Simulation summary

| compound | space group | functional | result |
|---|---|---|---|
| Pd | R-3m | DFT (r2SCAN) | nearest-neighbour Pd–Pd distance 2.76 Å |
| V-W-Mo compound V₄WMo₃ | Pmmm | DFT (r2SCAN) | closest V–Mo contact distance 2.64 Å; closest V–W contact distance 2.65 Å |